Simulation summary

| compound | space group | system | method | migration barrier [eV] |
|---|---|---|---|---|
| delafossite palladium cobalt oxide | - | oxygen diffusion via vacancies, path: the easiest | r²SCAN+U on a learned potential's paths | 4.17 |
| titanium trialuminide (TiAl3) | I4/mmm | diffusion of interstitial aluminum, path: the easiest | r²SCAN on a learned potential's paths | 0.92 |